Computed values

rigid-ion Morse (force field) gives O2Ti (space group P3_221, #154) a unit cell volume of 172.7 Å³ and a number of atoms in the cell of 9.
SCAN gives CTaV (space group P-3m1, #164) a cell volume of 73.44 Å³ and a number of formula units Z of 2.
r2SCAN+D4 gives C4GaLiN4 (space group P-43m, #215) a unit cell volume (10 atoms) of 204.8 Å³.
PET-OMat-S (machine-learned potential) gives CGe3 (space group P3m1, #156) a conventional cell volume (4 atoms) of 70.27 Å³.
CHGNet 0.3.0 (machine-learned potential) gives HfPt10Ta (space group C2/m, #12) a unit cell volume (24 atoms) of 384.6 Å³.
r2SCAN+rVV10 predicts that C17H18OS2 (space group Iba2, #45) has a volume of the unit cell (Z = 4) of 1512 Å³ and a volume per atom of 9.950 Å³.
optB88-vdW predicts that AuIr5 (space group P4/mmm, #123) has a cell volume V of 91.23 Å³, a number of atoms in the cell of 6 and a volume per atom of 15.21 Å³.
PET-MAD-S 1.6 (machine-learned potential) gives F7SiTl3 (space group P4/mbm, #127) a unit cell volume (22 atoms) of 361.2 Å³.